First-principles data

At the r²SCAN+rVV10 level, a Hf3Te2(001)/Ru2Si(010) stack shows a work of separation of 1.04 J/m², a d_min (film–substrate) of 2.65 angstrom and a ΔΦ (Hf3Te2 relative to Ru2Si) of -0.859 eV.
According to r²SCAN+rVV10, a CaTiSiO5(100)/InP(111)B stack has a work of separation of 0.579 J/m², a d_min (film–substrate) of 2.10 angstrom and an interfacial dipole shift of -0.859 eV.
According to r²SCAN+rVV10, a CdSnAs2(110)/cubic CuI(110) stack has a work of separation of 0.84 J/m², a closest approach of atoms across the junction of 2.30 angstrom and a potential step due to the interface dipole of 0.02 eV.
At the r²SCAN+rVV10 level, a ZrTe3(001)/BaAgP(11-20) stack, lattice match 2 (remark: this method failed a lab check: work of separation) shows a work of separation of 0.850 J/m².